Computed values

Crystal & Symmetry & Theory & Result \\
\hline
ordered Ge$_{0.5}$Sn$_{0.5}$S$_{0.5}$Se$_{0.5}$ & Pmm2 & LDA & unit cell volume (8 atoms) 176.2 Å³; volume per atom 22.03 Å³ \\
PrSeBr & P2$_{1}$/c & r²SCAN+rVV10 & unit cell volume (Z = 4) 373.8 Å³ \\
CuNbMoO6 & Cm & r²SCAN & unit cell volume 218.5 Å³; number of formula units Z 2 \\
YGe2N3 & Cmce & r²SCAN & unit cell volume (Z = 8) 726.7 Å³ \\
ordered Mg$_{0.5}$Zn$_{0.5}$GeAs$_{2}$ & P222$_{1}$ & r²SCAN+rVV10 & unit cell volume (16 atoms) 373.4 Å³; volume per atom 23.34 Å³ \\
TiTaCu$_{2}$ & P4/mmm & PET-OMat-S (machine-learned potential) & unit cell volume (Z = 1) 58.91 Å³ \\
Al$_{3}$GaAs$_{4}$ & R3m & GFN1-xTB (tight binding) & unit cell volume (hexagonal axes) 534.1 Å³; number of formula units Z 3 \\
LaCuS$_{2}$ & P2$_{1}$/c & r²SCAN & unit cell volume (Z = 4) 332.0 Å³ \\
GdNiC$_{2}$ & Amm2 & r²SCAN & unit cell volume (8 atoms) 99.52 Å³ \\
ordered In$_{0.5}$Ga$_{0.5}$F$_{2}$ & Cmcm & r²SCAN & unit cell volume (24 atoms) 378.5 Å³; volume per atom 15.77 Å³ \\
tetradymite (Te$_{2}$Bi$_{2}$S) & R$\bar{3}$m & PET-OMat-S+D3(BJ) (machine-learned potential) & unit cell volume (hexagonal axes) 459.0 Å³; number of atoms in the cell 15 \\
VW$_{2}$AlC$_{2}$ & P6$_{3}$/mmc & PET-OMat-S (machine-learned potential) & unit cell volume 142.8 Å³; number of formula units Z 2; volume per atom 11.90 Å³ \\
CrSnF7 & P4/mbm & r²SCAN+U+rVV10 & unit cell volume 223.6 Å³; number of atoms in the cell 18 \\
Th$_{2}$Mn$_{2}$Si$_{2}$C & C2/m & r²SCAN & unit cell volume 252.7 Å³; number of atoms in the cell 14 \\
Ca2CuIn3 & P3m1 & r²SCAN & unit cell volume (6 atoms) 149.8 Å³ \\
TiP$_{2}$ & Pnma & r²SCAN & unit cell volume 170.5 Å³; number of atoms in the cell 12 \\